Computed values

hexagonal Hf$_{5}$GaSn$_{3}$ (P6$_{3}$/mcm) / r2SCAN / enthalpy of formation: -0.53 eV/atom
monoclinic PbTeO$_{4}$ (C2/c) / HSE06 / calculated smallest direct gap: 3.30 eV / crystallographic density D$_{x}$: 8.17 g/cm^3 / E$_{compound}$ − E$_{competing}$ phases: -45 meV per atom
trigonal Na$_{2}$AgBr$_{3}$ (P-3m1) / optB86b-vdW / enthalpy of formation: -1.18 eV/atom
cubic In$_{2}$TeCl$_{6}$ (Fm-3m) / r2SCAN+rVV10 / crystallographic density D$_{x}$: 3.79 g/cm^3 / E$_{compound}$ − E$_{competing}$ phases: 398 meV per atom / cohesion energy: 2.64 eV/atom